Computed values

compound & method & electronic density of states near the Fermi level (within about 0.4 eV) [states/eV per atom] & maximum zone-centre vibrational frequency of the computational cell [1/cm] \\
\hline
rock-salt InN & GGA-PBEsol & 0.143 & 479.0 \\